Computed values

As4Bi2Po6Se3 (C2/m, #12) by r2SCAN+D3(BJ) -> mean distance from As to its 6 nearest neighbours 2.904 Å, mean distance from Bi to its 6 nearest neighbours 3.052 Å